## La2NiN (space group Cmcm)
DFT (r2SCAN) results
conventional cell volume (Z = 4): 327.4 Å³
volume per atom: 20.46 Å³

## LaPdSb (space group P6_3/mmc)
DFT (r2SCAN) results
volume of the unit cell: 153.4 Å³
number of formula units Z: 2

## TaMoN (space group P4/nmm)
DFT (r2SCAN) results
unit-cell volume: 73.98 Å³
number of formula units Z: 2

## VNi (space group Pm-3m)
DFT (LDA) results
remark: doubtful
unit cell volume (2 atoms): 22.91 Å³

## YTeI (space group Pmmn)
r2SCAN+rVV10 results
conventional cell volume: 228.3 Å³
number of atoms in the cell: 6
volume per atom: 38.05 Å³

## MoRu2IrAl2 (space group I4mm)
DFT-PBEsol results
unit cell volume (24 atoms): 326.3 Å³
volume per atom: 13.60 Å³

## Sm2PdO4 (space group P21/c)
r2SCANh results
cell volume: 193.5 Å³
number of formula units Z: 2

## MgZn4Se4Te (space group Cm)
r2SCANh+SOC results
unit cell volume: 490.3 Å³
number of formula units Z: 2

## RbAg3Se2 (space group C2/m)
DFT-PBEsol results
unit cell volume (24 atoms): 573.8 Å³

## Y2Fe3Co (space group R-3m)
DFT (r2SCAN) results
unit cell volume (hexagonal axes, 18 atoms): 295.7 Å³

## disilver sulfide (space group P2_1/c)
DFT-PBEsol results
unit cell volume: 222.4 Å³
number of atoms in the cell: 12

## Sc6CoNi (space group Cmmm)
DFT-PBEsol results
conventional cell volume: 311.2 Å³
number of atoms in the cell: 16

## Y3GeTaCl5 (space group P2_1/m)
r2SCAN+rVV10 results
cell volume: 1989 Å³
number of formula units Z: 8

## Ru3Pt2Ni (space group P3m1)
DFT (r2SCAN) results
unit-cell volume (6 atoms): 82.28 Å³

## ZrSn3S8 (space group Cm)
rev-vdW-DF2 results
conventional cell volume: 551.8 Å³
number of formula units Z: 2

## Ni3O4 (space group Fd-3m)
SevenNet-l3i5 (machine-learned potential) results
unit cell volume (Z = 8): 547.1 Å³

## NbPd4 (space group I4/m)
DFT (r2SCAN) results
cell volume (10 atoms): 152.5 Å³

## KBaSeF (space group P4/nmm)
hybrid DFT (HSE06) results
unit-cell volume: 221.0 Å³
number of formula units Z: 2
volume per atom: 27.62 Å³

## Ag2I3 (space group R-3c)
GFN1-xTB (tight binding) results
conventional cell volume (hexagonal axes, Z = 6): 968.8 Å³

## manganous oxide (space group P6_3/mmc)
r2SCAN+U results
unit cell volume: 219.6 Å³
number of formula units Z: 10

## BaTi3O6 (space group C2/m)
r2SCAN+rVV10 results
conventional cell volume (Z = 2): 286.6 Å³

## Cu4Zn4AsP3 (space group P-43m)
DFT-PBE results
unit cell volume: 189.4 Å³
number of formula units Z: 1

## In4NPBi2 (space group P3m1)
DFT (r2SCAN) results
remark: doubtful: this method may have relaxed the cell to another structure than the given one
unit cell volume (8 atoms): 226.5 Å³
volume per atom: 28.32 Å³

## Li4BaSe3 (space group R-3m)
r2SCAN+rVV10 results
cell volume V (hexagonal axes, 24 atoms): 537.8 Å³

## NbSb31O48 (space group P1)
r2SCANh results
unit-cell volume: 1358 Å³
number of atoms in the cell: 80

## La2Cu2O5 (space group C2/m)
SevenNet-0 (machine-learned potential) results
cell volume V: 256.6 Å³
number of atoms in the cell: 18
volume per atom: 14.25 Å³

## Sr2ZrPbO6 (space group R3)
DFT-PBEsol results
cell volume (hexagonal axes): 426.6 Å³
number of formula units Z: 3
volume per atom: 14.22 Å³

## Ca4Ni3C5 (space group C2/m)
DFT (r2SCAN) results
cell volume V (24 atoms): 372.2 Å³

## Cu3NiTe3Se (space group R3m)
AM05 results
volume of the conventional unit cell (hexagonal axes, 24 atoms): 522.8 Å³

## Mg3La3Tl2Ga (space group P-6)
PET-OMat-S (machine-learned potential) results
unit cell volume (9 atoms): 250.1 Å³

## Ca2PdAgP2 (space group P-6m2)
MACE-MPA-0 (machine-learned potential) results
unit cell volume (6 atoms): 123.3 Å³

## C14 Laves phase TiFe2 (space group P6_3/mmc)
EAM (force field) results
volume of the unit cell (Z = 4): 159.2 Å³